PdCuFe2Te8 (C2/m, no. 12) by GAM → computed band gap 0.00 eV